Calculated properties

We ran r2SCAN+rVV10 on Be4Te3Se in P-4m2 and found that its magnetic moment is 0.00 μB/formula unit.
We ran r²SCAN on NbO6RbW in P3, trigonal and found that its net magnetic moment is 0.00 μB/formula unit.
We ran LDA on Co3NiPtRu5 in P4mm, tetragonal (remark: another spin order may be lower) and found that its net moment is 2.09 μB/formula unit.
When Ca2Pd2Sb in P4/mbm, tetragonal is calculated with r²SCAN, the net magnetic moment is 0.00 μB/formula unit.
When KLiNaP in F-43m, cubic is calculated with r²SCAN, the net moment is 0.00 μB per formula unit.
When Al3Hf2 in Fdd2, orthorhombic is calculated with r²SCAN, the total magnetic moment is 0.00 μB/formula unit.
When FeTaO4 in Cmcm is calculated with r²SCAN (remark: another spin order may be lower), the total magnetic moment is 5.00 μB/formula unit.
When CoHfSi in Pnma, orthorhombic is calculated with r²SCAN, the net moment is 0.8 μB per formula unit.